Computed values

Task: estimate the r2SCAN result for MnCo3N (Pm-3m).
Answer: colour CIELAB (L*) 75, colour CIELAB (a*) -1, colour CIELAB (b*) -3 and colour CIELAB (C*) 3

Q: What does r2SCAN give for O6SnSrW (#163)?
A: The energy above hull is 128 meV/atom, the cohesive energy is 5.76 eV/atom, the density is 6.19 g/cm³ and the formation energy with spin-orbit coupling is -2.414 eV/atom.